Calculated properties

TiZnIn2 [P4/mmm] (on the lattice of ScZnIn2) was studied in GGA-PBEsol (remark: doubtful: differences from other cells or methods may come from unequal k-meshes, smearings or other settings), where its frequency of the lowest Γ-point optical mode (negative values denote imaginary frequencies) equals 81.11 1/cm.
Within HSE06+D3(BJ), perfluoronaphthalene (C10F8) (pressure: 1.5 GPa) is found to have a frequency of the lowest Γ-point optical mode (negative values denote imaginary frequencies) of 35.16 1/cm.